Simulation summary

wurtzite boron monophosphide in P6_3mc by r2SCAN meta-GGA → volume of the unit cell 46.72 Å³, number of atoms in the cell 4, volume per atom 11.68 Å³
ThBaS6 in Pm-3 by HSE06 hybrid DFT → unit-cell volume 177.0 Å³, number of atoms in the cell 8
BiCaSe3 in C2/m by DFT-LDA → cell volume 591.7 Å³, number of atoms in the cell 20
Cd6SSe5 in P3m1 by Stillinger-Weber (force field) → volume of the unit cell 326.3 Å³, number of formula units Z 1
CoRuTi2Sb2 in R3m by DFT (PBEsol) → unit cell volume (hexagonal axes) 317.3 Å³, number of formula units Z 3, volume per atom 17.63 Å³
Sn4Ni2Pt in R-3m by r2SCAN meta-GGA → volume of the unit cell (hexagonal axes, Z = 3) 402.1 Å³
B3PAsSb in P3m1 by r2SCAN meta-GGA → conventional cell volume (6 atoms) 86.79 Å³, volume per atom 14.46 Å³
Sc8As3NS3 in R-3m by r2SCAN meta-GGA → unit cell volume (hexagonal axes, 45 atoms) 866.7 Å³, volume per atom 19.26 Å³
Pd2LaAsP in I4mm by SevenNet-0 (machine-learned potential) → volume of the unit cell 190.7 Å³, number of formula units Z 2
Ti2Y2Ge2N in I4/mmm by r2SCAN meta-GGA → volume of the unit cell (Z = 2) 255.8 Å³
Dy2ScInO in P4/mmm by HSE06 hybrid DFT → cell volume V 102.6 Å³, number of atoms in the cell 5
CoMoCu in P4/nmm by DFT (PBEsol) → cell volume V (6 atoms) 74.37 Å³
beta-indium(II) selenide in P6_3/mmc by HSE06+D3 → unit cell volume 242.1 Å³, number of formula units Z 4
Nb4CN3 in Cmmm by r2SCAN meta-GGA → conventional cell volume (Z = 2) 174.6 Å³
Ta11RhN12 in C2 by r2SCAN meta-GGA → unit cell volume 517.0 Å³, number of formula units Z 2, volume per atom 10.77 Å³
rhombohedral K2Sn2O3 in R-3m by DFT (PBE) → unit cell volume (hexagonal axes) 471.6 Å³, number of atoms in the cell 21
Cu4PdZn3 in Im-3m by DFT (PBEsol) → unit-cell volume 200.6 Å³, number of atoms in the cell 16
AlMoN2 in P-3m1 by revTPSS → volume of the unit cell (Z = 1) 36.96 Å³
LuYO3 in Pm-3m by MACE-MPA-0 (machine-learned potential) → unit cell volume 73.76 Å³, number of atoms in the cell 5
half-Heusler SnPtTi by r2SCAN meta-GGA → cell volume V 237.5 Å³, number of formula units Z 4
WMo5 in P4/mmm by optB86b-vdW → volume of the unit cell (6 atoms) 93.56 Å³, volume per atom 15.59 Å³
CaCl2-type calcium dibromide in Pnnm by r2SCAN+rVV10 → conventional cell volume 192.6 Å³, number of atoms in the cell 6
Al3InP2Sb2 in Cmm2 by r2SCAN meta-GGA → unit-cell volume 414.7 Å³, number of atoms in the cell 16
CsRb2ReO4 in I-42m by DFT (PBEsol) → unit cell volume (Z = 2) 343.0 Å³
Y8Ge5Sb in I-4 by r2SCAN+rVV10 → unit cell volume (Z = 2) 699.7 Å³
C8H12S4 in P-1 by HSE06+D3 → cell volume V (Z = 1) 274.8 Å³, volume per atom 11.45 Å³
Pd3PtSi4 in Pm by r2SCAN meta-GGA → cell volume 119.0 Å³, number of formula units Z 1
K2GeH6 in P-3m1 by rMS-RPBEl → unit cell volume (Z = 1) 135.7 Å³
LuNiIn in P-62m by r2SCAN meta-GGA → unit cell volume 170.8 Å³, number of atoms in the cell 9
AlGa3P2As2 in R3m by GFN1-xTB (tight binding) → conventional cell volume (hexagonal axes) 544.7 Å³, number of formula units Z 3
BaMg2Ge2 in I4/mmm by r2SCAN meta-GGA → volume of the conventional unit cell 247.2 Å³, number of atoms in the cell 10, volume per atom 24.72 Å³
10H-carborundum in P3m1 by PET-MAD-S 1.6 (machine-learned potential) → cell volume (Z = 10) 207.1 Å³